DFT results

formula & symmetry & method & result \\
\hline
CMoW & R3m & PW91 & formation energy -0.07 eV/atom \\
B11 AgZr & - & r2SCAN & density of states within about 0.2 eV of the Fermi level 0.541 states/eV per atom; mean Fermi velocity 5.040 10⁵ m/s; Drude plasma energy (mean over directions) 4.483 eV; Drude plasma energy (in the basal plane) 4.628 eV; Drude plasma energy (along c) 4.179 eV; resistivity times mean free path, ρλ (mean over directions) 13.43 10⁻¹⁶ Ω m² \\